Compound; Symmetry; System; Method; Remark; Result
C2/m NbAs2(10-1) on Fm-3m SrS(100); -; -; r²SCAN+rVV10; -; "shortest distance across the interface 3.07 angstrom; interface dipole potential 0.719 eV"
ScSiTe3; P-31m, #162; -; r²SCAN + spin-orbit coupling; The undoped crystal's own electrons and holes change the coefficient by 10 μV/K or more up to 10¹⁸ per cm³ at 600 K and up to 10¹⁹ at 900 K, and the second set's often at heavier doping and lower temperature too. Those values hang on the gap, and on giving electrons and holes the same relaxation time. r2SCAN usually makes a gap too narrow. HSE06 gives these bands a gap of 0.97 eV; "Seebeck coefficient at zero doping and T = 300 K 255 μV K⁻¹; Seebeck coefficient at zero doping and T = 600 K 120 μV K⁻¹; Seebeck coefficient at zero doping and T = 900 K 73 μV K⁻¹"
Ba4O3; P-43m; -; r²SCAN+rVV10; -; "elastic modulus c11 42.8 GPa; elastic modulus c12 31.4 GPa; elastic modulus c44 12.9 GPa"
Mg5TiIr6; Immm, #71; -; r²SCAN; -; incompressibility 171 GPa
NaTmMgCl6; P-31c, #163; -; r²SCAN+rVV10; -; heat of formation -2.4 eV/atom
K2LiInBi2; Ibam, #72; -; r²SCAN+rVV10; -; "mean on-site interatomic force constant (IFC) for K 25 N/m; mean on-site interatomic force constant (IFC) for Li 26 N/m; mean on-site interatomic force constant (IFC) for In 83 N/m; mean on-site interatomic force constant (IFC) for Bi 68 N/m"
Fe2Ti3Nb(PO4)6; P1; -; r²SCAN+U shifted to the HSE06 gap; -; "n(0) 1.93; electronic dielectric constant 3.73; real refractive index (589 nm) 1.74; long-wavelength Δn 0.389; birefringence at 589 nm 0.065; direct absorption onset at α = 1 μm⁻¹ 1.48 eV"
YAlGe; Cmcm, #63; -; r²SCAN, intrinsic part, bands filled at 300 K; -; "r2SCAN spin Hall conductivity with spin polarization parallel to the spin current 84 ħ/e S/cm; r2SCAN SHC -116 ħ/e S/cm"
Pt5Cu3; R-3m; -; r²SCAN; -; "modulus of rigidity 86.9 GPa; E-modulus 232 GPa; Poisson's ratio 0.33; density 17.2 g cm⁻³; bulk modulus 232 GPa; universal anisotropy index (5G_V/G_R + K_V/K_R − 6) 0.55"
Cu2GaBS4; I-4, #82; substitutional nitrogen impurity at the sulfur site, in the growth that favours it most; r²SCAN with HSE06 band edges; further charges may be stable; "formation energy E_f of the defect with charge 0 for a Fermi level at the top of the valence band 3.47 eV; formation energy E_f of the defect with charge -1 for a Fermi level at the top of the valence band 3.97 eV"
Li2AgBiBr6; C2, #5; -; r²SCAN+rVV10; -; occupied Br 4p band centre relative to the VBM -2.09 eV
half-Heusler ErNiSb; -; electron transport; HSE06; -; "absolute Seebeck coefficient S(T = 900 K) at doping level N = 1e+18 cm⁻³ 40 μV K⁻¹; absolute Seebeck coefficient S(T = 900 K) at doping level N = 1e+19 cm⁻³ -97 μV K⁻¹; absolute Seebeck coefficient S(T = 900 K) at doping level N = 1e+20 cm⁻³ -290 μV K⁻¹; absolute Seebeck coefficient S(T = 900 K) at doping level N = 1e+21 cm⁻³ -124 μV K⁻¹"
CaMn2Bi2; P-3m1; -; PBEsol; not the ground state; lowest ω_opt(Γ) (< 0 if imaginary) 36.90 cm-1
BaY2Si2O7F2; P-1; F vacancy, site 2i at 0.35 0.48 0.07, in the growth that favours it most; r²SCAN with HSE06 band edges; further charges may be stable; defect formation energy with E_F halfway between the VBM and CBM -0.32 eV
SnP; I4mm; -; r²SCAN; -; "imaginary dielectric function ε_2 (interband only) at 3 eV 22; imaginary dielectric function ε_2 (interband only) at 5 eV 10"
Ca3Sn2O7; Cmcm, #63; -; r²SCAN; has imaginary modes; "electronic dielectric constant 3.73; refraction index 1.93; optical anisotropy Δn 0.031; below-gap reflectance 0.101; electronic polarizability volume 17.9 Å³ per formula unit; highest polar longitudinal optical phonon frequency 768 cm-1"